Calculated properties

Within r²SCAN, Fe3RhPd2 [Cmmm] is found to have an energy above hull of 59 meV/atom, a cohesive energy of 4.73 eV/atom, a states at Fermi level of 0.77 per eV per atom, an unenhanced Sommerfeld coefficient of 10.86 mJ/(mol K²) and a density of 9.81 g/cm³.

trigonal intermetallic BaMgZn2Al2 [P-3m1] was studied in r²SCAN, where its energy above hull equals 32 meV/atom, its cohesive energy equals 2.53 eV/atom, its states at Fermi level equals 0.44 per eV per atom, its unenhanced Sommerfeld coefficient equals 6.18 mJ/(mol K²) and its density equals 4.19 g/cm³.

TmAu [Cmcm] was studied in r²SCAN (remark: 4f levels left out), where its energy above hull equals 0.0 meV/atom, its states at Fermi level equals 0.67 per eV per atom, its unenhanced Sommerfeld coefficient equals 3.14 mJ/(mol K²), its density equals 13.49 g/cm³ and its formation energy with spin-orbit coupling equals -1.016 eV/atom.

Within r²SCAN, Ag2ZnSn [P4/mmm] is found to have an energy above hull of 124 meV/atom, a cohesive energy of 2.52 eV/atom, a states at Fermi level of 0.29 per eV per atom, an unenhanced Sommerfeld coefficient of 2.76 mJ/(mol K²), a density of 8.99 g/cm³ and a formation energy with spin-orbit coupling of 0.097 eV/atom.

Within r²SCAN, orthorhombic intermetallic Ho3Ag4Sn4 [Immm] (remark: 4f levels left out) is found to have an energy above hull of 17 meV/atom, a states at Fermi level of 0.21 per eV per atom, an unenhanced Sommerfeld coefficient of 5.4 mJ/(mol K²), a density of 9.24 g/cm³ and a formation energy with spin-orbit coupling of -0.515 eV/atom.

Within r²SCAN, DyPt2Si2 [P4/nmm] (remark: 4f levels left out) is found to have an energy above hull of 0.0 meV/atom, a states at Fermi level of 0.44 per eV per atom, an unenhanced Sommerfeld coefficient of 5.20 mJ/(mol K²), a density of 11.84 g/cm³ and a formation energy with spin-orbit coupling of -1.144 eV/atom.

Within r²SCAN, orthorhombic Sn2ZnPt2RhY3 [Amm2] is found to have an energy above hull of 28 meV/atom, a cohesive energy of 5.18 eV/atom, a states at Fermi level of 0.69 per eV per atom, an unenhanced Sommerfeld coefficient of 14.58 mJ/(mol K²), a density of 9.46 g/cm³ and a formation energy with spin-orbit coupling of -1.038 eV/atom.

monoclinic Mn4O7F [P2_1] was studied in r²SCAN+U, where its energy above hull equals 51 meV/atom, its states at Fermi level equals 0.08 per eV per atom, its unenhanced Sommerfeld coefficient equals 2.2 mJ/(mol K²) and its density equals 5.06 g/cm³.

Tl2AgAuTe2 [P-6m2] was studied in r²SCAN+rVV10, where its energy above hull equals 22 meV/atom, its cohesive energy equals 2.99 eV/atom, its states at Fermi level equals 0.012 per eV per atom, its unenhanced Sommerfeld coefficient equals 0.18 mJ/(mol K²), its density equals 9.19 g/cm³ and its formation energy with spin-orbit coupling equals -0.154 eV/atom.

Sc2RhGa [P4/mmm] was studied in r²SCAN, where its energy above hull equals 45 meV/atom, its cohesive energy equals 4.92 eV/atom, its states at Fermi level equals 0.51 per eV per atom, its unenhanced Sommerfeld coefficient equals 4.80 mJ/(mol K²) and its density equals 6.20 g/cm³.

Within r²SCAN, tetragonal intermetallic Ba4IrAu [I4/mcm] is found to have an energy above hull of 27 meV/atom, a cohesive energy of 3.50 eV/atom, a states at Fermi level of 0.50 per eV per atom, an unenhanced Sommerfeld coefficient of 7.08 mJ/(mol K²), a density of 6.71 g/cm³ and a formation energy with spin-orbit coupling of -0.372 eV/atom.

CaPd4P3 [P4/mmm] was studied in r²SCAN, where its energy above hull equals 39 meV/atom, its cohesive energy equals 4.32 eV/atom, its states at Fermi level equals 0.50 per eV per atom, its unenhanced Sommerfeld coefficient equals 9.36 mJ/(mol K²) and its density equals 7.18 g/cm³.

monoclinic intermetallic MgAu8Zn2 [C2/m] was studied in r²SCAN, where its energy above hull equals 3 meV/atom, its cohesive energy equals 3.16 eV/atom, its states at Fermi level equals 0.23 per eV per atom, its unenhanced Sommerfeld coefficient equals 5.9 mJ/(mol K²), its density equals 15.53 g/cm³ and its formation energy with spin-orbit coupling equals -0.255 eV/atom.

Within r²SCAN, orthorhombic intermetallic Y2Pd3Al5 [Ibam] is found to have an energy above hull of 42 meV/atom, a cohesive energy of 4.68 eV/atom, a states at Fermi level of 0.39 per eV per atom, an unenhanced Sommerfeld coefficient of 9.1 mJ/(mol K²) and a density of 5.70 g/cm³.

Within r²SCAN, orthorhombic NiCu2SiSe4 [Fmm2] is found to have an energy above hull of 39 meV/atom, a cohesive energy of 3.75 eV/atom, a states at Fermi level of 0.20 per eV per atom, an unenhanced Sommerfeld coefficient of 3.84 mJ/(mol K²) and a density of 5.36 g/cm³.

Within r²SCAN+rVV10, La4YBi5 [I4/m] is found to have an energy above hull of 11 meV/atom, a cohesive energy of 4.66 eV/atom, a states at Fermi level of 0.09 per eV per atom, an unenhanced Sommerfeld coefficient of 2.1 mJ/(mol K²), a density of 7.94 g/cm³ and a formation energy with spin-orbit coupling of -1.251 eV/atom.

Within r²SCAN, SrMg [Cmcm] is found to have an energy above hull of 78 meV/atom, a cohesive energy of 1.76 eV/atom, a states at Fermi level of 1.06 per eV per atom, an unenhanced Sommerfeld coefficient of 5.00 mJ/(mol K²) and a density of 2.36 g/cm³.

tetragonal intermetallic ScMgNi [I4mm] was studied in r²SCAN, where its energy above hull equals 92 meV/atom, its cohesive energy equals 3.69 eV/atom, its states at Fermi level equals 0.56 per eV per atom, its unenhanced Sommerfeld coefficient equals 3.96 mJ/(mol K²) and its density equals 3.96 g/cm³.

Sc5MgAs6 [C2/m] was studied in r²SCAN, where its energy above hull equals 57 meV/atom, its cohesive energy equals 4.64 eV/atom, its states at Fermi level equals 0.20 per eV per atom, its unenhanced Sommerfeld coefficient equals 5.8 mJ/(mol K²) and its density equals 4.68 g/cm³.

Within r²SCAN, monoclinic yttrium titanium germanide Y2Ti3Ge4 [P2_1/c] is found to have an energy above hull of 0.0 meV/atom, a cohesive energy of 5.08 eV/atom, a states at Fermi level of 0.55 per eV per atom, an unenhanced Sommerfeld coefficient of 11.79 mJ/(mol K²) and a density of 6.01 g/cm³.

cubic strontium zinc iron oxide Sr4ZnFe3O12 [Im-3m] was studied in r²SCAN+U, where its energy above hull equals 31 meV/atom, its states at Fermi level equals 0.28 per eV per atom, its unenhanced Sommerfeld coefficient equals 13.0 mJ/(mol K²) and its density equals 5.61 g/cm³.

Within r²SCAN, orthorhombic intermetallic Pd2AgAu3 [Fddd] is found to have an energy above hull of 0.0 meV/atom, a cohesive energy of 3.68 eV/atom, a states at Fermi level of 0.30 per eV per atom, an unenhanced Sommerfeld coefficient of 4.26 mJ/(mol K²), a density of 15.27 g/cm³ and a formation energy with spin-orbit coupling of -0.129 eV/atom.

Within r²SCAN, Ta8W [I4/mmm] is found to have an energy above hull of 12 meV/atom, a cohesive energy of 7.98 eV/atom, a states at Fermi level of 1.09 per eV per atom, an unenhanced Sommerfeld coefficient of 23.13 mJ/(mol K²), a density of 16.94 g/cm³ and a formation energy with spin-orbit coupling of -0.021 eV/atom.

Within r²SCAN, monoclinic silver copper platinum oxide AgCuPtO4 [C2/m] is found to have an energy above hull of 12 meV/atom, a cohesive energy of 3.95 eV/atom, a states at Fermi level of 0.17 per eV per atom, an unenhanced Sommerfeld coefficient of 2.87 mJ/(mol K²), a density of 8.50 g/cm³ and a formation energy with spin-orbit coupling of -0.560 eV/atom.